DFT results

Formula  Space group  System  Method  Remark  Unpaired electrons (charge +2)  Unpaired electrons (charge +1)  Unpaired electrons (charge 0)
BaSi4O9  P321  interstitial Ba  r²SCAN with HSE06 band edges  further charges may be stable  0.00  1  0.00